In6AsSb5 (Amm2); MACE-MPA-0 (machine-learned potential) (remark: doubtful: it relaxed to a cell whose proportions differ from the given one's by over 8%); conventional cell volume 693.2 Å³; number of formula units Z 2